At the r²SCAN level, orthorhombic BaSrMgAs2 [Cmc21, no. 36] (pressure: 1 GPa) shows a lowest optical phonon frequency at Γ (imaginary shown as negative) of 65.08 cm^-1, a ⟨ε∞⟩ of 7.768 and a directionally averaged long-wavelength refractive index of 2.787.
According to r²SCAN, TaRh5In4 [P4/mmm] has a Ta 5d orbital occupancy per atom of 3.7, an occupied Ta 5d band center relative to the Fermi level of -3.30 eV, a Rh 4d orbital occupancy per atom of 8.4, an occupied Rh 4d band center relative to the Fermi level of -2.69 eV, an In 5s orbital occupancy per atom of 1.0 and an occupied In 5s band center relative to the Fermi level of -6.95 eV.
At the r²SCAN level, monoclinic In3AsP2 [Cc, no. 9] shows a ΔHf of -0.38 eV per atom.
According to r²SCAN, orthorhombic YGeSb [Cmcm, no. 63] has an Y 4d orbital occupancy per atom of 2.1, an occupied Y 4d band center relative to the Fermi level of -2.73 eV, a Ge 4s orbital occupancy per atom of 1.4, an occupied Ge 4s band center relative to the Fermi level of -8.57 eV, a Ge 4p orbital occupancy per atom of 2.9 and an occupied Ge 4p band center relative to the Fermi level of -2.85 eV.